According to rVV10, C8H8I4 (P21/c) has an electron effective mass m* of 1.78 m_e.
According to DFT (r2SCAN), Ag5 Bi1 S4 (Pmmn) has an electron effective mass m* of 0.26 m_e.